## Ti4AsN3 [P6_3/mmc]
r2SCAN results
R(450 nm): 54 %
R(550 nm): 66 %
R(633 nm): 69 %
R(650 nm): 70 %

## Fm-3m Au(111) on P-3m1 HfS2(0001)
r2SCAN+rVV10 results
shortest film–substrate distance: 2.90 angstrom
interface dipole: 0.22 eV

## 6H-cadmium iodide [P3m1], absolute temperature 300 K
r2SCAN+rVV10 results
Λ_median of heat-carrying phonons: 12 nm
v_median of heat-carrying phonons: 1.4 km s⁻¹
median relaxation time of heat-carrying phonons: 6.9 ps

## MnTi3O8 [P6_3mc]
r2SCAN+U results
magnetic ordering (Curie) temperature: 14 K
mean-field critical temperature: 19 K
TCW: 19 K
magnon bandwidth W: 6.8 meV
Dsw: 14 meV Å²
exchange stiffness constant Aex: 0.13 pJ/m